crystal, space group, system, functional, remark, result
gamma-Ca3(PO4)2, -, "Na_Ca, site 6c at 0 0 0.2", r2SCAN with HSE06 band edges, further charges may be stable, zero phonon line (electron capture at charge 0) 6.15 eV; relaxation energy (electron capture at charge 0) 1.56 eV; mean phonon energy (electron capture at charge 0) 77 meV; lower bound on the Huang Rhys factor (electron capture at charge 0) 20.2; classical barrier to nonradiative capture (electron capture at charge 0) 3.39 eV; emission peak if radiative (electron capture at charge 0) 4.59 eV
orthorhombic La3CoSb, "Pnma, orthorhombic", -, r2SCAN+rVV10, -, "sizes of spin moments (with spin-orbit coupling, Co) 0.27 μB"
rhombohedral In2GaAl4As7, "R3m, rhombohedral", "neutral V_In (site 1 of 2), 42-atom cell", GGA-PBEsol, doubtful: it relaxed to a cell whose proportions differ from the given one's by over 8%, net spin moment of the cell 0.755 μB; largest spin moment on one atom 0.147 μB
orthorhombic Fr2NiVS4, "Fddd, orthorhombic", -, r2SCAN+rVV10, -, volume 29 Å³ per atom
YIr2Ge2, P4/nmm, -, r²SCAN, -, resistivity times mean free path along worst axis 46.9 ×10⁻¹⁶ Ω m²
monoclinic In2GaSn2, "C2/m, monoclinic", -, r²SCAN, -, states at the Fermi level 0.46 per eV per atom
rhombohedral ordered In0.5Al0.5S, "R-3m, rhombohedral", -, SevenNet-0 (machine-learned potential), -, bulk modulus 51 GPa
α-GeS, -, -, r2SCAN+rVV10, -, "electrons per atom (filled shells, Ge 4s) 1.8; band centre from the valence band top (filled shells, Ge 4s) -6.79 eV; electrons per atom (filled shells, Ge 4p) 2.0; electrons per atom (filled shells, S 3p) 4.4; band centre from the valence band top (filled shells, S 3p) -3.56 eV"